First-principles data

With r2SCAN+rVV10, we obtain for Lu2Se3 [P21/m] an average volume per atom of 24.5 Å^3/atom.